Q: What does PET-OMAD-S (machine-learned potential) give for RhPS (P2_13, #198)?
A: The volume of the unit cell is 177.1 Å³ and the number of atoms in the cell is 12.

Task: estimate the LDA result for the magnesium copper zinc selenide MgCuZn2Se4 (I-42m, #121).
Answer: unit cell volume (Z = 2) 353.4 Å³

Q: What does r2SCAN give for kappa-Zr9Re4B?
A: The unit cell volume is 541.5 Å³ and the number of atoms in the cell is 28.

Task: estimate the r2SCAN result for the rubidium calcium ruthenium oxide RbCaRu2O8 (P-3m1, #164).
Answer: unit cell volume (Z = 1) 236.8 Å³

Task: estimate the r2SCAN result for the Zr-V compound ZrV2 (I4_1/amd, #141).
Answer: volume of the unit cell (12 atoms) 207.6 Å³

Q: What does PET-OMat-S (machine-learned potential) give for NbCu2 (Fd-3m)?
A: The cell volume (24 atoms) is 333.6 Å³.

Q: What does MACE-MPA-0 (machine-learned potential) give for Sr2YSbO6 (C2/m)?
A: The unit cell volume is 290.6 Å³ and the number of atoms in the cell is 20.

Q: What does r2SCAN+D4 give for K3AgCl4 (Cmmm)?
A: The unit-cell volume (16 atoms) is 444.6 Å³.

Q: What does PET-OMat-S (machine-learned potential) give for delafossite copper scandium oxide (R-3m, #166)?
A: The volume of the unit cell (hexagonal axes, 12 atoms) is 156.7 Å³.

Q: What does PBEsol give for the tantalum germanide Ta3Ge (Pm-3m, #221)?
A: The cell volume V is 67.36 Å³ and the number of atoms in the cell is 4.

Q: What does r2SCAN give for the titanium osmium oxide Ti5Os2O2 (P4/mmm, #123)?
A: The unit cell volume is 228.8 Å³ and the number of formula units Z is 2.

Task: estimate the PET-OMAD-S (machine-learned potential) result for Sn5SSe3Te (I4mm, #107).
Answer: conventional cell volume (20 atoms) 538.9 Å³

Task: estimate the r2SCAN result for Nb4CN (I-4m2).
Answer: volume of the conventional unit cell 168.4 Å³ and number of formula units Z 2

Task: estimate the N12 result for the Hf-Co-Al compound HfCo2Al5 (I4/mmm, #139).
Answer: unit-cell volume 224.3 Å³ and number of atoms in the cell 16

Task: estimate the r2SCAN+D4 result for Te2Se (P3m1, #156).
Answer: unit-cell volume 91.38 Å³, number of atoms in the cell 3 and volume per atom 30.46 Å³

Q: What does r2SCAN give for the tungsten tin platinum sulfide WSnPt2S8 (C2/m, #12)?
A: The unit-cell volume is 520.5 Å³, the number of atoms in the cell is 24 and the volume per atom is 21.69 Å³.

Q: What does PBE give for the gold tin antimonide AuSn8Sb (C222, #21)?
A: The unit cell volume (20 atoms) is 566.6 Å³ and the volume per atom is 28.33 Å³.

Task: estimate the r2SCAN result for the Nb-Ni-Cu compound NbNiCu (P-6m2, #187).
Answer: unit cell volume (Z = 1) 39.42 Å³ and volume per atom 13.14 Å³

Task: estimate the r2SCAN result for Pa2CuSi3 (P-6m2).
Answer: volume of the unit cell 110.2 Å³ and number of formula units Z 1

Task: estimate the optPBE-vdW result for Sc2SbSe (C2/m, #12).
Answer: conventional cell volume (8 atoms) 186.0 Å³ and volume per atom 23.25 Å³

Q: What does r2SCAN give for the titanium mercury boride Ti5HgB8 (Pmmm, #47)?
A: The unit cell volume (Z = 1) is 138.5 Å³ and the volume per atom is 9.890 Å³.

Q: What does HSEsol give for LuGeCl7 (R-3, #148)?
A: The cell volume (hexagonal axes, Z = 6) is 1853 Å³.

Task: estimate the PBEsol result for the rubidium chromium fluoride RbCrF6 (R-3, #148).
Answer: cell volume V (hexagonal axes) 369.8 Å³ and number of atoms in the cell 24

Task: estimate the r2SCAN result for the Ta-Nb-Os compound Ta3NbOs2 (Cmmm, #65).
Answer: cell volume V 197.4 Å³, number of formula units Z 2 and volume per atom 16.45 Å³